Within r2SCAN+rVV10, the 121Sb Mössbauer parameters of La5Si2Sb2 (Cmce) is found to have a δ(Sb) relative to InSb of 1.12 mm/s, a nuclear quadrupole coupling constant of antimony of -2.02 mm/s, an electric field gradient (EFG) Vzz at antimony nuclei of 4.60 ×10²¹ V/m² and an EFG asymmetry parameter η at the Sb site of 0.33.

The 121Sb Mössbauer parameters of BaCsSbF6 (P3) was studied in r2SCAN, where its δ(Sb) relative to InSb equals -8.43 mm/s, its nuclear quadrupole coupling constant of antimony equals 9.94 mm/s, its electric field gradient (EFG) Vzz at antimony nuclei equals -22.7 ×10²¹ V/m² and its EFG asymmetry parameter η at the Sb site equals 0.00.

The 121Sb Mössbauer parameters of PtSr2SbN (P4/mmm) was studied in r2SCAN+rVV10, where its δ(Sb) relative to InSb equals 0.25 mm/s, its nuclear quadrupole coupling constant of antimony equals -14.47 mm/s, its electric field gradient (EFG) Vzz at antimony nuclei equals 33.0 ×10²¹ V/m² and its EFG asymmetry parameter η at the Sb site equals 0.00.

Within r2SCAN, the 121Sb Mössbauer parameters of PtPdSbO6 (C2/c) is found to have a δ(Sb) relative to InSb of 6.41 mm/s, a nuclear quadrupole coupling constant of antimony of -3.24 mm/s, an electric field gradient (EFG) Vzz at antimony nuclei of 7.39 ×10²¹ V/m² and an EFG asymmetry parameter η at the Sb site of 0.48.

The 121Sb Mössbauer parameters of Sb3SeI7 (P3m1) was studied in r2SCAN+rVV10, where its δ(Sb) relative to InSb equals -8.21 mm/s, its nuclear quadrupole coupling constant of antimony equals 2.46 mm/s, its electric field gradient (EFG) Vzz at antimony nuclei equals -5.61 ×10²¹ V/m² and its EFG asymmetry parameter η at the Sb site equals 0.11.

The 121Sb Mössbauer spectrum of Cs2MgZnSb2 (Ibam) was studied in r2SCAN+rVV10, where its δ(Sb) relative to InSb equals 0.94 mm/s, its nuclear quadrupole coupling constant of antimony equals 3.07 mm/s, its electric field gradient (EFG) Vzz at antimony nuclei equals -7.01 ×10²¹ V/m² and its EFG asymmetry parameter η at the Sb site equals 0.29.

Within r2SCAN, the 121Sb Mössbauer parameters of SnCuSbO6 (P4_2nm) is found to have a δ(Sb) relative to InSb of 8.15 mm/s, a nuclear quadrupole coupling constant of antimony of 2.36 mm/s, an electric field gradient (EFG) Vzz at antimony nuclei of -5.39 ×10²¹ V/m² and an EFG asymmetry parameter η at the Sb site of 0.43.

Within r2SCAN, the 121Sb Mössbauer parameters of PdGeSbO6 (C2/c) is found to have a δ(Sb) relative to InSb of 7.74 mm/s, a nuclear quadrupole coupling constant of antimony of 4.21 mm/s, an electric field gradient (EFG) Vzz at antimony nuclei of -9.60 ×10²¹ V/m² and an EFG asymmetry parameter η at the Sb site of 0.88.

Within r2SCAN+rVV10, the 121Sb Mössbauer parameters of AgNa2SbI6 (R3) is found to have a δ(Sb) relative to InSb of -8.33 mm/s, a nuclear quadrupole coupling constant of antimony of -0.18 mm/s, an electric field gradient (EFG) Vzz at antimony nuclei of 0.42 ×10²¹ V/m² and an EFG asymmetry parameter η at the Sb site of 0.00.

Within r2SCAN, the 121Sb Mössbauer parameters of VTa5Sb2 (P-4m2) is found to have a δ(Sb) relative to InSb of 3.77 mm/s, a nuclear quadrupole coupling constant of antimony of -0.96 mm/s, an electric field gradient (EFG) Vzz at antimony nuclei of 2.19 ×10²¹ V/m² and an EFG asymmetry parameter η at the Sb site of 0.94.

Within r2SCAN+rVV10, the 121Sb Mössbauer parameters of Sb2Po2Se (R-3m) is found to have a δ(Sb) relative to InSb of -6.16 mm/s, a nuclear quadrupole coupling constant of antimony of 0.12 mm/s, an electric field gradient (EFG) Vzz at antimony nuclei of -0.28 ×10²¹ V/m² and an EFG asymmetry parameter η at the Sb site of 0.00.